Compound  Space group  Case  Functional  Remark  Result
CsYCdSe<sub>3</sub> (cesium yttrium cadmium selenide)  Cmcm  point defect Ba<sub>Cs</sub>, in the growth that favours it most  r²SCAN+rVV10 with HSE06 band edges  further charges may be stable  formation energy with Fermi level at valence band top (charge +1) -0.77 eV; formation energy with Fermi level at valence band top (charge -1) 4.73 eV
Pb<sub>6</sub>B<sub>10</sub>O<sub>21</sub>  P-1  point defect Bi<sub>Pb</sub>, site 2i at 0.24 0.26 0.06, in the growth that favours it most  r²SCAN with HSE06 band edges  further charges may be stable  formation energy with Fermi level at valence band top (charge +1) -1.91 eV; formation energy with Fermi level at valence band top (charge 0) 1.18 eV; formation energy with Fermi level at valence band top (charge -1) 4.86 eV
Bi<sub>4</sub>Cu<sub>4</sub>S<sub>9</sub> (bismuth copper sulfide)  Pnma  point defect N<sub>S</sub>, site 4c at 0.19 0.25 0.25, in the growth that favours it most  r²SCAN with HSE06 band edges  -  formation energy with Fermi level at valence band top (charge -1) 3.46 eV
Li<sub>4</sub>InAsO<sub>6</sub>  C2  point defect Tm<sub>In</sub>, in the growth that favours it most  r²SCAN with HSE06 band edges  further charges may be stable  formation energy with Fermi level at valence band top (charge 0) 0.45 eV
hexagonal InGaO<sub>3</sub>  -  point defect In<sub>Ga</sub>, in the growth that favours it most  r²SCAN with HSE06 band edges  -  formation energy with Fermi level at valence band top (charge 0) 0.52 eV
ZnSiAsP  Cc  point defect V<sub>Zn</sub>, in the growth that favours it most  r²SCAN with HSE06 band edges  further charges may be stable  formation energy with Fermi level at valence band top (charge +2) 2.50 eV; formation energy with Fermi level at valence band top (charge +1) 3.01 eV; formation energy with Fermi level at valence band top (charge 0) 2.82 eV; formation energy with Fermi level at valence band top (charge -1) 2.85 eV; formation energy with Fermi level at valence band top (charge -2) 3.31 eV
Cu2SiSe3  Cc  Se on Si's site, in the growth that favours it most  r²SCAN with HSE06 band edges  -  formation energy with Fermi level at valence band top (charge -2) 4.59 eV
CuInSiS4  I-4  S vacancy, in the growth that favours it most  r²SCAN with HSE06 band edges  -  formation energy with Fermi level at valence band top (charge +2) 0.04 eV; formation energy with Fermi level at valence band top (charge +1) 1.45 eV; formation energy with Fermi level at valence band top (charge 0) 1.20 eV; formation energy with Fermi level at valence band top (charge -1) 3.68 eV; formation energy with Fermi level at valence band top (charge -2) 6.46 eV